First-principles data

| Formula | Symmetry | Functional | Remark | Top optical phonon [cm⁻¹] |
|---|---|---|---|---|
| orthorhombic Mg₃Nb₂O₈ | Cmce | r²SCAN | without LO-TO splitting | 872 |
| trigonal BiO₆SbZr | P-31c | r²SCAN | without LO-TO splitting | 660 |